Simulation summary

| Compound | Space group | Case | Method | Remark | Result |
|---|---|---|---|---|---|
| dicalcium plumbide | Pnma | interstitial hydrogen | HSE | - | transition level above valence band (0/-1) 0.00 eV; transition level below conduction band (0/-1) 0.36 eV |
| monoclinic gallium oxide | - | zinc incorporated on the gallium sublattice complexed with magnesium incorporated on the gallium sublattice | HSE | - | transition level above valence band (0/-1) 0.99 eV; transition level below conduction band (0/-1) 3.19 eV; transition level above valence band (-1/-2) 1.60 eV; transition level below conduction band (-1/-2) 2.59 eV |
| Hf2N2Se | P63/mmc | As on Se's site | HSE | - | transition level above valence band (0/-1) 0.46 eV; transition level below conduction band (0/-1) 1.01 eV |
| amorphous SnO2 | - | Mo on Sn's site, mean over sites | r²SCAN | the same calculation in HSE06 failed its lab check; a learned potential made the glass; only 1 of 6 sites gave a value | transition level above valence band (0/-1) 2.15 eV; transition level above valence band (+1/-1) 2.08 eV |
| Zn₂MoO₇Te | P2₁ | molybdenum antisite on the tellurium site | HSE | - | transition level above valence band (+2/+1) 2.58 eV; transition level below conduction band (+2/+1) 2.22 eV; transition level above valence band (+1/0) 3.46 eV; transition level below conduction band (+1/0) 1.34 eV; transition level above valence band (0/-1) 4.23 eV; transition level below conduction band (0/-1) 0.56 eV |
| alpha-BeCl2 | Ibam | Cl vacancy | HSE | - | transition level above valence band (+1/0) 4.14 eV; transition level below conduction band (+1/0) 3.71 eV; transition level above valence band (0/-1) 5.85 eV; transition level below conduction band (0/-1) 2.00 eV |
| HfCa₆O₈ | Fm3̄m | vacancy on the oxygen sublattice, 24e site (0.22, 0, 0) | r²SCAN with HSE06 band edges | further charges may be stable | transition level above valence band (+2/+1) 2.75 eV; transition level below conduction band (+2/+1) 3.10 eV; transition level above valence band (+1/0) 4.22 eV; transition level below conduction band (+1/0) 1.62 eV |
| BaSi₆ON₈ | Imm2 | manganese incorporated on the silicon sublattice, 8e site (0.2, 0.34, 0.97) | r²SCAN with HSE06 band edges | - | transition level above valence band (0/-1) 2.41 eV; transition level below conduction band (0/-1) 3.22 eV; transition level above valence band (-1/-2) 3.13 eV; transition level below conduction band (-1/-2) 2.50 eV; transition level above valence band (-2/-3) 5.43 eV |
| RbTi2Br9 | P2/c | Nb on Ti's site | r²SCAN+rVV10 with HSE06 band edges | - | transition level above valence band (+1/0) 1.54 eV; transition level below conduction band (+1/0) 1.15 eV; transition level above valence band (0/-1) 2.46 eV |
| h-boron nitride | - | magnesium incorporated on the boron sublattice complexed with magnesium incorporated on the boron sublattice | HSE | Mg_B–Mg_B(+2) can rearrange into a lower defect; the host may rearrange around Mg_B–Mg_B(+2); the host may rearrange around Mg_B–Mg_B(+1); Mg_B–Mg_B can rearrange into a lower defect | transition level above valence band (+2/+1) 0.03 eV; transition level below conduction band (+2/+1) 5.52 eV |
| Al₁₇O₂₁N₃ | P1 | vacancy on the oxygen sublattice, Wyck. 1a, frac. coords. 0.84 0.58 0.82 | DD-RSH-CAM | further charges may be stable | transition level above valence band (+2/+1) 3.40 eV; transition level below conduction band (+2/+1) 4.13 eV; transition level above valence band (+1/0) 3.87 eV; transition level below conduction band (+1/0) 3.66 eV |
| double perovskite CaBa₂TeO₆ | - | vacancy on the oxygen sublattice | HSE | further charges may be stable | transition level above valence band (+2/+1) 2.22 eV; transition level below conduction band (+2/+1) 3.00 eV; transition level above valence band (+1/0) 2.32 eV; transition level below conduction band (+1/0) 2.90 eV |
| InGaZnO glass (atomic ratio In:Ga:Zn:O = 14.3:14.3:14.3:57.1) | - | Zn antisite on the Ga site, ⟨…⟩ over sites | HSE | this method failed its lab check; a learned potential made the glass | transition level above valence band (0/-1) 0.77 eV; transition level below conduction band (0/-1) 1.92 eV |
| HgMgO₂ | R3̄m | lithium incorporated on the magnesium sublattice | r²SCAN with HSE06 band edges | further charges may be stable | transition level above valence band (0/-1) 0.76 eV; transition level below conduction band (0/-1) 2.45 eV |
| ScCuBaTe₂Se | Cmcm | lanthanum incorporated on the barium sublattice | HSE | further charges may be stable | transition level above valence band (+1/0) 1.00 eV; transition level below conduction band (+1/0) 0.02 eV |
| SrBaO₂ | R3̄m | interstitial oxygen | r²SCAN with HSE06 band edges | - | transition level above valence band (0/-2) 2.59 eV; transition level below conduction band (0/-2) 1.41 eV |